Calculated properties

trigonal LaGaTeO₆ (P3̄1c, No. 163), temperature: 300 by DFT-HSE06 => largest principal value of the lattice thermal conductivity tensor at 300 K (HSE06, phonon BTE) 7.74 W/(m·K), κ_L,avg (300 K, isotopically pure, BTE, HSE06) 7.22 W/(m·K), four-phonon scattering rate normalized to the total rate for heat-carrying phonons at 300 K (BTE at the HSE06 level) 4.3 %, Λ at κ_cum/κ_L = 0.5 (HSE06 phonon BTE, 300 K) 31.0 nm, lattice thermal conductivity κ_a at 300 K (Boltzmann transport, HSE06 hybrid functional) 7.74 W/(m·K), lattice thermal conductivity along the b axis at 300 K from the Boltzmann transport equation with HSE06 7.74 W/(m·K)
orthorhombic Ac₂MnO₅ (Pnma, No. 62), temperature: 300 by DFT-HSE06 (remark: without scattering by spins) => largest principal value of the lattice thermal conductivity tensor at 300 K (HSE06, phonon BTE) 2.21 W/(m·K), κ_L,avg (300 K, isotopically pure, BTE, HSE06) 1.53 W/(m·K), lattice thermal conductivity κ_a at 300 K (Boltzmann transport, HSE06 hybrid functional) 1.35 W/(m·K), lattice thermal conductivity along the b axis at 300 K from the Boltzmann transport equation with HSE06 2.21 W/(m·K), c-axis lattice thermal conductivity at 300 K from the Boltzmann transport equation with HSE06 1.02 W/(m·K)
monoclinic PrY₃S₆ (P2₁/m, No. 11), temperature: 300 by DFT-HSE06 => largest principal value of the lattice thermal conductivity tensor at 300 K (HSE06, phonon BTE) 4.56 W/(m·K), κ_L,avg (300 K, isotopically pure, BTE, HSE06) 3.43 W/(m·K), four-phonon scattering rate normalized to the total rate for heat-carrying phonons at 300 K (BTE at the HSE06 level) 4.0 %, Λ at κ_cum/κ_L = 0.5 (HSE06 phonon BTE, 300 K) 33.9 nm, lattice thermal conductivity κ_a at 300 K (Boltzmann transport, HSE06 hybrid functional) 2.43 W/(m·K), lattice thermal conductivity along the b axis at 300 K from the Boltzmann transport equation with HSE06 4.56 W/(m·K)
rhombohedral AlMoO₃ (R3c, No. 161), temperature: 300 by DFT-HSE06 (remark: without scattering by spins) => largest principal value of the lattice thermal conductivity tensor at 300 K (HSE06, phonon BTE) 13.20 W/(m·K), κ_L,avg (300 K, isotopically pure, BTE, HSE06) 11.88 W/(m·K), lattice thermal conductivity κ_a at 300 K (Boltzmann transport, HSE06 hybrid functional) 10.81 W/(m·K), lattice thermal conductivity along the b axis at 300 K from the Boltzmann transport equation with HSE06 10.81 W/(m·K), c-axis lattice thermal conductivity at 300 K from the Boltzmann transport equation with HSE06 13.20 W/(m·K)
tetragonal AgHg₂AlS₄ (I4̄2m, No. 121) by DFT-HSE06 => largest principal value of the lattice thermal conductivity tensor at 300 K (HSE06, phonon BTE) 0.88 W/(m·K)
Sr3Sc4O9 (R3), temperature: 300 by DFT-HSE06 => largest principal value of the lattice thermal conductivity tensor at 300 K (HSE06, phonon BTE) 2.78 W/(m·K), κ_L,avg (300 K, isotopically pure, BTE, HSE06) 2.40 W/(m·K), four-phonon scattering rate normalized to the total rate for heat-carrying phonons at 300 K (BTE at the HSE06 level) 10.6 %, Λ at κ_cum/κ_L = 0.5 (HSE06 phonon BTE, 300 K) 17.8 nm, lattice thermal conductivity κ_a at 300 K (Boltzmann transport, HSE06 hybrid functional) 2.21 W/(m·K), lattice thermal conductivity along the b axis at 300 K from the Boltzmann transport equation with HSE06 2.21 W/(m·K)